Computed values

| Formula | Symmetry | System | Theory | Remark | Result |
|---|---|---|---|---|---|
| CaFe₄(PO₄)₄ | P1, #1 | - | r2SCAN+U | - | 3d orbital population per Fe atom (occupied states) 5.9; band center ε_3d − E_VBM of occupied Fe states -5.15 eV; 3p orbital population per P atom (occupied states) 1.0; band center ε_3p − E_VBM of occupied P states -6.73 eV; 2p orbital population per O atom (occupied states) 5.1; band center ε_2p − E_VBM of occupied O states -4.53 eV |
| VH₂(111) grown on Pt₂Ge₃(100) | - | - | r2SCAN+rVV10 | - | minimum distance across the interface d_min 1.77 Å |
| zinc thioaluminate | P1, #1 | (011) face | DFT-r2SCAN | - | E_surf 0.39 J/m^2 |
| Sc₆Zr₂N | C2/c, #15 | - | DFT-r2SCAN | - | net magnetic moment μ 0.34 μB per atom |
| Mn6S4SeTe | Cm | on the lattice of Cd6S4SeTe | r2SCAN+rVV10 | - | maximum spin magnetic moment on a single atom 4.618 μ_B |
| amorphous 32.6Ga₂O₃-39.4SnO₂-18.9In₂O₃-9.1WO₃ (mol%) | - | - | r2SCAN+rVV10 | a learned potential made the glass; this method failed its lab check; its conductivities tend to be low | Allen-Feldman thermal conductivity at 600 K 0.883 W m-1 K-1 |
| CsMnP6O18 | P-1 | - | r2SCAN+U | - | shortest P–O distance 1.45 Å; shortest Mn–O distance 1.87 Å; shortest Cs–O distance 3.08 Å |
| BeAlB | F4̄3m, #216 | - | DFT-r2SCAN | - | V/N 10.1 Å^3/atom |
| Mg₃Pt₁₂In | P4/mmm, #123 | - | DFT-r2SCAN | - | enthalpy of formation -0.58 eV/atom |
| Ta₆C₃N | R3, #146 | - | DFT-r2SCAN | - | single-crystal elastic constant C11 502 GPa; single-crystal elastic constant C12 175 GPa; single-crystal elastic constant C13 221 GPa; single-crystal elastic constant C33 478 GPa; single-crystal elastic constant C44 132 GPa; single-crystal elastic constant C14 -18.8 GPa |
| Ga₂ThBr₆ | Pnnm, #58 | - | r2SCAN+rVV10 | - | V/N 35.5 Å^3/atom |
| SrZrSb | I4/mmm | - | DFT-PBEsol | - | bulk modulus B 47 GPa |
| K2BrCl8 | P-1 | - | DFT-HSE06 | - | largest magnitude of the magnetisation integrated over one Br-centred atomic sphere 0.24 μ_B; largest magnitude of the magnetisation integrated over one Cl-centred atomic sphere 0.16 μ_B |
| amorphous AlN | - | V on Al's site, mean over sites | DFT-HSE06 | this method missed its lab check in oxides; a learned potential made the glass; only 2 of 6 sites gave a value | vertical transition level (+1 → +2) relative to the valence band maximum -0.02 eV; energy separation from the vertical +1 → +2 level up to the conduction band edge 3.56 eV; vertical transition level (0 → -1) relative to the valence band maximum 3.86 eV; energy separation from the vertical 0 → -1 level up to the conduction band edge -0.28 eV |
| Ag2ZrTeO6 | R-3 | - | r2SCAN shifted to the HSE06 gap | - | static refractive index n(0) 2.10; optical permittivity ε_opt 4.39; refractive index at 589 nm 2.15; long-wavelength birefringence 0.023; birefringence at a wavelength of 589 nm 0.026; ν_d 31 |
| Hf2SnS3Se3 | P3m1 | -3% biaxial strain in the (0001) plane | BEEF-vdW | doubtful: the gap is so narrow that the bands may be crossed or inverted | computed bandgap 0.03 eV |
| C₅H₁₂ClN₃O₂ | P2₁, #4 | - | r2SCAN+rVV10 | - | Bader volume averaged over C sites 6.7 Å3; Bader volume averaged over H sites 4.1 Å3; Bader volume averaged over O sites 17.3 Å3; Bader volume averaged over N sites 14.6 Å3; Bader volume averaged over Cl sites 31.8 Å3 |
| Sr₈PtBi₅ | I4̄, #82 | (001) face | r2SCAN+rVV10 | - | E_surf 0.67 J/m^2 |
| Ba₅Mg₃ | P4/mmm, #123 | - | DFT-r2SCAN | - | bulk modulus B 13 GPa |
| Li₃Y₂PuSe₆ | C2/m, #12 | - | DFT-r2SCAN | - | electron effective mass at 2° from the a axis 8.7 mₑ; electron m* (∥ b) 18 mₑ; electron mass 2° off the ab-plane normal 40 mₑ |
| Ge(111) with an Er₅Si₃ overlayer | - | - | DFT-r2SCAN | - | interfacial energy γ -0.552 J/m^2 |
| YZr₃Al₈ | R3m, #160 | - | DFT-r2SCAN | - | enthalpy of formation -0.58 eV/atom |
| Fr₂PtS₂ | Immm, #71 | - | DFT-HSE06 | - | computed minimum direct band gap 2.69 eV; bandgap calculated with spin–orbit coupling (SOC) 2.26 eV; computed smallest direct gap including spin–orbit coupling (SOC) 2.65 eV |
| Sr₂YNi₂AlO₇ | Ima2, #46 | - | r2SCAN+U | - | principal component of the electric field gradient at the nickel site 11.8 ×10²¹ V/m²; asymmetry parameter of the electric field gradient at Ni 0.08; magnitude of e²qQ/h at the Ni site 46.3 MHz; highest nuclear quadrupole resonance frequency of nickel 23.2 MHz; principal component of the electric field gradient at the aluminum site -2.77 ×10²¹ V/m²; asymmetry parameter of the electric field gradient at Al 0.30 |